Simulation summary

CuCdScO3 in R3m
functional: r²SCAN+rVV10
heat of formation: -2.1 eV per atom

zinc metaarsenite in P2_1/c, As_i, under the most favorable growth conditions for the defect
functional: r²SCAN+rVV10 with HSE06 band edges
ΔEf(q = +3) with the Fermi energy at the VBM: -1.81 eV
ΔEf(q = +2) with the Fermi energy at the VBM: 0.12 eV
ΔEf(q = +1) with the Fermi energy at the VBM: 1.06 eV
ΔEf(q = 0) with the Fermi energy at the VBM: 3.57 eV
ΔEf(q = -1) with the Fermi energy at the VBM: 6.34 eV

Al2Pd in Fm-3m, (001) biaxial strain, ε = +3.6%
functional: DFT (r2SCAN)
density of states N(E) averaged over approximately EF ± 0.2 eV: 0.375 states/eV per atom
average Fermi velocity: 10.72 10⁵ m/s
elastic strain energy: 20.11 meV atom⁻¹
direction-averaged in-plane stress σip (positive for tension): 5.016 GPa

ordered Sc0.5Al0.5N in C2/m, uniaxial [100] strain of +1%
functional: PBEsol on HSE06 bands + spin-orbit coupling
isotropic average of the electron mobility at T = 300 K: 272.7 cm² V⁻¹ s⁻¹
electron mobility μe in the loading direction at T = 300 K: 322.3 cm² V⁻¹ s⁻¹
electron mobility μe at 300 K averaged over directions normal to the stress axis: 247.9 cm² V⁻¹ s⁻¹
μh (300 K, directional average): 187.2 cm² V⁻¹ s⁻¹
μh along the stress axis at 300 K: 141.4 cm² V⁻¹ s⁻¹
average μh normal to the stress axis at 300 K: 210.0 cm² V⁻¹ s⁻¹

LaCuO3 in R-3c, -3% uniaxial strain along [0001]
functional: DFT (PBEsol)
density of states N(E) averaged over approximately EF ± 0.2 eV: 0.274 states/eV per atom
elastic strain energy: 6.748 meV atom⁻¹
σ (uniaxial, tension positive): -6.181 GPa

Ni4BP in P4/mmm
functional: SevenNet-l3i5 (machine-learned potential)
wavenumber of the lowest-lying optical phonon at the Brillouin zone centre (negative if imaginary): 124.0 cm^-1

(001)-oriented Nb5Ge surface in Cmmm, top layer half a layer of Nb2Ge, then 3 Nb
functional: DFT (r2SCAN)
direction-averaged surface stress (tensile positive): 2.8 N/m

C6H5ClN2 in P-1, at 2 gigapascals
functional: HSE06+BSE
binding energy of the first direct exciton: 1.044 eV
energy of the lowest optically active exciton: 2.576 eV